Task: estimate the HSE06 result for the cerium actinium nitride CeAc4N5 (I4).
Answer: computed E_g (direct) 0.39 eV

Q: What does r2SCAN give for Ag3ReBr2F6 (C2/m)?
A: The distance to the convex hull is 0.0 meV/atom, the cohesion energy is 3.55 eV atom⁻¹, the crystal density is 5.78 g/cm3 and the energy of formation including the spin-orbit interaction is -1.539 eV atom⁻¹.

Q: What does r2SCAN+rVV10 give for C24H26N4Ni2O16 (P-1)?
A: The distance to the convex hull is 219 meV/atom, the cohesion energy is 4.94 eV atom⁻¹ and the crystal density is 1.83 g/cm3.

Task: estimate the r2SCAN result for Mn2CoIr (I-4m2).
Answer: real permittivity ε′ at 633 nm 0.28 and imaginary dielectric function ε_2(633 nm) 24

Task: estimate the r2SCAN result for VFeCoNi (Pmmm).
Answer: average net Bader charge per V atom 1.04 e, average net Bader charge per Fe atom -0.02 e, average net Bader charge per Co atom -0.41 e and average net Bader charge per Ni atom -0.61 e

Task: estimate the r2SCAN+U result for Co2GeO3 (P-1) (temperature: 300 K).
Answer: wavenumber below which modes carry 50% of the heat in a polycrystal with 100 nm grains 64 1/cm and wavenumber below which modes carry 90% of the heat in a polycrystal with 100 nm grains 193 1/cm

Q: What does r2SCAN give for the scandium gold carbide Sc3AuC (P-6)?
A: The distance between nearest carbon atoms is 1.59 Å, the Sc–C nearest-neighbor distance is 2.26 Å and the Sc–Au nearest-neighbor distance is 2.70 Å.

Task: estimate the HSE06 result for S on Hg's site in MgHg3S4 (P-43m).
Answer: (3+/4+) transition level above the valence band 0.09 eV, (3+/4+) transition level below the conduction band 1.28 eV, (2+/3+) triple donor level above the valence band 0.29 eV, (2+/3+) triple donor level below the conduction band 1.08 eV, (+/2+) double donor level above the valence band 0.36 eV and (+/2+) double donor level below the conduction band 1.01 eV

Q: What does r2SCAN give for LaGa intermetallic (Pm-3m)?
A: The La 5d PDOS at E_F (states/eV/La atom) is 0.49, the La 4f PDOS at E_F (states/eV/La atom) is 0.059, the Ga 4s PDOS at E_F (states/eV/Ga atom) is 0.031 and the Ga 4p PDOS at E_F (states/eV/Ga atom) is 0.22.

Q: What does r2SCAN+rVV10 give for La4N2Te3 (C2/m)?
A: The root-mean-square displacement of La along one axis at 0 K is 0.036 Å, the root-mean-square displacement of N along one axis at 0 K is 0.060 Å and the root-mean-square displacement of Te along one axis at 0 K is 0.041 Å.

Task: estimate the r2SCAN with spin–orbit coupling result for ZnAlON (Pmc21).
Answer: intrinsic conductivity normalised by the relaxation time τ at 900 K 0.00044 ×10¹⁸ per Ω m s

Task: estimate the r2SCAN result for Sc4N2Se3 (C2/m).
Answer: root-mean-square displacement of Sc along one axis at 298 K 0.077 Å, root-mean-square displacement of N along one axis at 298 K 0.078 Å and root-mean-square displacement of Se along one axis at 298 K 0.091 Å

Q: What does HSE06 with spin–orbit coupling give for holes in SnGe3Te4 (R3m)?
A: The (S²σ/τ)_max at T = 300 K subject to abs(S) ≥ 100 μV/K is 1.1 ×10¹⁰ W/(m K² s).

Q: What does r2SCAN+rVV10 give for potassium tetrachloroaurate (P2_1/c)?
A: The K 3p PDOS per atom integrated over occupied states is 6.0, the centroid of the occupied K 3p PDOS (E_VBM = 0) is -11.46 eV, the Au 5d PDOS per atom integrated over occupied states is 9.0, the centroid of the occupied Au 5d PDOS (E_VBM = 0) is -3.66 eV, the Cl 3p PDOS per atom integrated over occupied states is 5.4 and the centroid of the occupied Cl 3p PDOS (E_VBM = 0) is -1.73 eV.

Task: estimate the r2SCAN result for the (211) surface of Li10Zn4O9 (P42/nmc).
Answer: surface energy σ 1.08 J/m^2

Task: estimate the vdW-DF2 result for Ga2RuIr (Fm-3m) (remark: doubtful: it includes the strain energy of another functional's geometry).
Answer: E_f -0.09 eV atom⁻¹

Task: estimate the HSE06 result for a substitutional vanadium impurity at the Mo site (site 3 of 5) in ordered W0.375Mo0.625 (Pmm2) (1 of 20 replaced).
Answer: substitution energy -0.58 eV

Q: What does PET-MAD-S 1.6 (machine-learned potential) give for Au2HgSiSSe3 (Cm) (with the lattice vectors of Ag2HgSiSSe3)?
A: The lowest zone-center optical phonon frequency (negative if imaginary) is 17.72 1/cm.

Q: What does r2SCAN+U give for the calcium cobalt rhodium oxide Ca3CoRhO6 (P-1)?
A: The second-order elastic constant C24 is -3.2 GPa, the second-order elastic constant C25 is -2.6 GPa, the second-order elastic constant C26 is 1.1 GPa, the second-order elastic constant C34 is -2.0 GPa, the second-order elastic constant C35 is 3.8 GPa and the second-order elastic constant C36 is -2.5 GPa.

Task: estimate the r2SCAN with HSE06 band edges result for a H interstitial (H(i)) in lithium calcium germanate (I-42m) (in the growth regime where the defect forms most readily).
Answer: charge-state +1 formation energy (E_F at the VB maximum) -1.53 eV and charge-state -1 formation energy (E_F at the VB maximum) 7.11 eV

Q: What does r2SCAN give for ScAlCO (R-3m) (temperature: 600 K)?
A: The cubic-to-harmonic force ratio in percent at classical thermal displacements is 20, the four-phonon share of heat-carrying phonon scattering in per cent is 9 and the tunnelling contribution as a percentage of thermal conductivity is 7.

Task: estimate the SCAN result for the (001) surface of magnesium yttrium fluoride MgY2F8 (C2/m) (12.9 Å thin film).
Answer: E_vac − E_VBM 8.36 eV

Task: estimate the vdW-DF3-opt1 result for Zr4NbGa3 (I4/mcm).
Answer: density of states within about 0.4 eV of the Fermi energy 0.982 states/eV per atom

Q: What does PBEsol give for AuBO2 (I-42d)?
A: The lowest zone-center optical phonon frequency (negative if imaginary) is 76.60 1/cm.

Task: estimate the HSE06 result for InGa2AlN2As2 (Cm).
Answer: E_f -0.31 eV atom⁻¹

Task: estimate the r2SCAN result for W2Ir9Pd intermetallic (P4/mmm).
Answer: mean imaginary part of the interband dielectric function from 800 to 2500 nm 64

Q: What does r2SCAN give for RbLa(NH2)4 (C2/c)?
A: The average volume of rubidium atoms by Bader partitioning is 28.9 Å³, the average volume of lanthanum atoms by Bader partitioning is 20.6 Å³, the average volume of nitrogen atoms by Bader partitioning is 20.6 Å³ and the average volume of hydrogen atoms by Bader partitioning is 5.7 Å³.

Q: What does r2SCAN shifted to the HSE06 gap give for the lithium lead magnesium oxide Li2PbMgO4 (I-4m2)?
A: The computed excess of the optical onset over the energy gap is 0.60 eV, the threshold energy for direct absorption of 10 per micrometer is 3.52 eV, the direct absorption coefficient at 589 nm is 0.00 per μm and the limiting efficiency of a 0.5-micrometre-thick solar cell based on the direct absorption spectrum is 2.5 %.

Q: What does r2SCAN with spin–orbit coupling give for ordered BaTe0.75Se0.25 (Cmmm)?
A: The spin splitting ΔE_VB is 0.00 meV, the valence-band spin-splitting coefficient α is 0.00 eV Å, the conduction-band spin splitting Δ_c is 0.00 meV and the spin-splitting strength α in the conduction band is 0.00 eV Å.

Q: What does r2SCAN with spin–orbit coupling give for Ag5VS4F2 (Amm2) (remark: The undoped crystal's own electrons and holes change the coefficient by 10 μV/K or more up to 10¹⁹ per cm³ at 600 K and up to 10²⁰ at 900 K, and the second set's often at heavier doping and lower temperature too. Those values hang on the gap, and on giving electrons and holes the same relaxation time. r2SCAN usually makes a gap too narrow. HSE06 gives these bands a gap of 1.10 eV)?
A: The intrinsic Seebeck coefficient along the c axis at 300 K is -84 μV K⁻¹, the intrinsic Seebeck coefficient along the c axis at 600 K is -16 μV K⁻¹ and the intrinsic Seebeck coefficient along the c axis at 900 K is 1 μV K⁻¹.

Task: estimate the r2SCAN result for Ga4AlBN6 (R3).
Answer: CBM effective mass 0.26 m₀

Task: estimate the r2SCAN result for the (0001) surface of MgW2N4 (R-3m).
Answer: surface energy σ 2.04 J/m^2